First-principles data

Calculations on Mg2Pt (P6222, hexagonal) with DFT-PBEsol yield a cell volume (18 atoms) of 335.2 Å³ and a volume per atom of 18.62 Å³.
Calculations on Au2In2SSe3 (C2, monoclinic) with MACE-MPA-0 (machine-learned potential) (remark: doubtful: it relaxed to a cell whose proportions differ from the given one's by over 8%) yield a cell volume (16 atoms) of 456.2 Å³.
Calculations on Sc4Zr2Cu8Be12Zn3 (I4/mmm) with DFT (LDA) yield a cell volume of 684.4 Å³ and a number of atoms in the cell of 58.
With hybrid DFT (HSE06), we obtain for YPb (Cmcm, orthorhombic) a cell volume (Z = 4) of 231.2 Å³.
Calculations on SmTmO3 (Pnma, orthorhombic) with PBE0 yield a cell volume of 280.0 Å³, a number of atoms in the cell of 20 and a volume per atom of 14.00 Å³.
Calculations on TiMnCoSn (F-43m, cubic) with DFT (r2SCAN) yield a cell volume (Z = 4) of 218.5 Å³.
Calculations on Sc3Te2Se (P-3m1, trigonal) with DFT (r2SCAN) yield a cell volume of 142.5 Å³ and a number of formula units Z of 1.
With DFT-PBEsol, we obtain for Sr2Zr3O8 (C2/m, monoclinic) a cell volume (26 atoms) of 393.1 Å³.
Calculations on GdPd4In (F-43m, cubic) with DFT (r2SCAN) yield a cell volume (24 atoms) of 434.7 Å³ and a volume per atom of 18.11 Å³.
Calculations on Sc2SnP (R-3m, rhombohedral) with SevenNet-0 (machine-learned potential) yield a cell volume (hexagonal axes, Z = 3) of 261.5 Å³.
With DFT-PBEsol, we obtain for CaPdAu (Imma, orthorhombic) a cell volume of 232.7 Å³ and a number of formula units Z of 4.
Calculations on Mg2SSe (R3m) with DFT-PBE yield a cell volume (hexagonal axes) of 598.0 Å³ and a number of formula units Z of 6.
Calculations on Ba2SrPb3O9 (Pm) with MACE-MPA-0 (machine-learned potential) yield a cell volume of 244.6 Å³ and a number of atoms in the cell of 15.
Calculations on MnBi2Te4 (R-3m, rhombohedral) with PET-OMat-S+D3(BJ) (machine-learned potential) (remark: not the ground state) yield a cell volume (hexagonal axes) of 643.6 Å³ and a number of formula units Z of 3.
With HSEsol, we obtain for YIn3O6 (R3) a cell volume (hexagonal axes) of 384.5 Å³ and a number of atoms in the cell of 30.
With r2SCAN+U, we obtain for Ba5Nd8Mn4O21 (I4/m, tetragonal) a cell volume of 1203 Å³ and a number of atoms in the cell of 76.